Simulation summary

At the HSE06 level, SrAg5F8 [I-4m2] shows a theoretical direct gap E_g^dir of 1.02 eV.
According to RPBE, the (130) surface of Nb4C2P [Cmcm] (slab: large) has a RPBE-calculated oxygen adsorption energy ΔE_O* of -1.936 eV.